First-principles data

Formula	Space group	System	Functional	Result
D022 vanadium trialuminide	-	strained +2.4% in shear between [100] and [001]	r2SCAN-L	R at 589 nm 55.79 %; n at 589 nm 5.310; k at 589 nm 2.869; n at 193 nm 0.944; k at 193 nm 3.130
CeBiO2Cl2	P4mm	-	r2SCAN+U	density-of-states mass of conduction electrons 0.33 m₀; 300 K effective density of conduction-band states N_C 4.8e+18 per cm³; energy separation to the next conduction band of the same spin 0.62 eV; exchange splitting between the conduction band minima of the two spin channels 0.00 eV; hole mass 41 m₀; density of states effective mass of holes 20 m₀